r²SCAN gives PbNbO3 (Imma) a unit cell volume (Z = 4) of 266.2 Å³.
LDA predicts that Mo4STe7 (Pm) has a unit cell volume of 286.8 Å³, a number of formula units Z of 1 and a volume per atom of 23.90 Å³.
optB88-vdW predicts that Ba2O6SnTi (Fm-3m, no. 225) has a unit cell volume of 554.7 Å³, a number of atoms in the cell of 40 and a volume per atom of 13.87 Å³.
SevenNet-l3i5 (machine-learned potential) predicts that Ag5In2Sn2 (P-1) (remark: doubtful: it relaxed to a cell whose proportions differ from the given one's by over 8%) has a unit cell volume (Z = 1) of 194.8 Å³.
r²SCAN+rVV10 gives CsNO3 (P63mc) a unit cell volume (10 atoms) of 192.5 Å³.
PBEsol predicts that CsAuTeSe2 (C2/c) has a unit cell volume (Z = 4) of 636.7 Å³.
AM05 predicts that ClO2Rb (Cmcm, no. 63) has a unit cell volume of 340.2 Å³ and a number of formula units Z of 4.
WC gives Al4AsBi2Sb (I-4, no. 82) a unit cell volume of 466.1 Å³ and a number of formula units Z of 2.
PBE predicts that ilmenite NaSbO3 (R-3) has a unit cell volume (hexagonal axes) of 409.5 Å³ and a number of atoms in the cell of 30.
PBE gives Al2InN3 (P-3m1, no. 164) a unit cell volume (Z = 1) of 59.69 Å³.
MS-B86bl predicts that Lu2Sc6SbAs7 (Imm2) has a unit cell volume (32 atoms) of 701.4 Å³ and a volume per atom of 21.92 Å³.
r²SCAN gives AlGeW (P3_212, no. 153) a unit cell volume of 134.1 Å³ and a number of formula units Z of 3.
r²SCAN predicts that FK2P3Th2 (P-6m2, no. 187) has a unit cell volume (Z = 1) of 218.7 Å³.
PBEsol predicts that Ba4Ge3Si5 (C2, no. 5) has a unit cell volume of 619.2 Å³ and a number of formula units Z of 2.
optPBE-vdW predicts that GaMnRh2 (Fm-3m, no. 225) has a unit cell volume (16 atoms) of 223.3 Å³.
r²SCAN+rVV10 predicts that O3SiSn (R-3, no. 148) has a unit cell volume (hexagonal axes, 30 atoms) of 400.2 Å³.
rSCAN predicts that IrSn2 (Fm-3m) has a unit cell volume of 257.5 Å³ and a number of atoms in the cell of 12.
PET-OMAD-S (machine-learned potential) gives strontium hydride bromide (P4/nmm, no. 129) a unit cell volume of 124.9 Å³ and a number of atoms in the cell of 6.
r²SCAN predicts that PtPd3 (I4/mmm) has a unit cell volume (8 atoms) of 119.8 Å³ and a volume per atom of 14.98 Å³.
MACE-MPA-0 (machine-learned potential) predicts that PbBiFeTiO6 (Imm2) has a unit cell volume (20 atoms) of 285.9 Å³.
MACE-MPA-0+D3(BJ) (machine-learned potential) predicts that AgH4NS4W (I-4, no. 82) has a unit cell volume of 365.4 Å³ and a number of atoms in the cell of 22.
r²SCAN gives titanium trisulphide (P2_1/m, no. 11) a unit cell volume (Z = 2) of 154.2 Å³.
r²SCAN+U gives Co2La4O9 (P2, no. 3) a unit cell volume of 193.2 Å³ and a number of atoms in the cell of 15.
r²SCAN+rVV10 predicts that BiFRb2S2 (P-3m1, no. 164) has a unit cell volume of 157.3 Å³ and a number of formula units Z of 1.